Simulation summary

According to r²SCAN-L, the Nb-Ni-Rh-Al compound NbNiRhAl₃ (I4/mmm, No. 139) has a DOS near EF (about ±0.4 eV) of 0.520 states/eV per atom and a ΔH_mix relative to NbNi₂Al₃ (P4/mmm) and NbRh₂Al₃ (P4/mmm) of 33.09 meV atom⁻¹. According to HISS, Pd substituting for Ir in UIrSi3 (I4mm) (1 in 5) has a DOS near EF (about ±0.4 eV) of 0.240 states/eV per atom, a spin polarization near the Fermi level of 8.26 %, a total spin moment per cell of 13.79 Bohr magnetons and a maximum site-projected spin moment of 2.543 Bohr magnetons.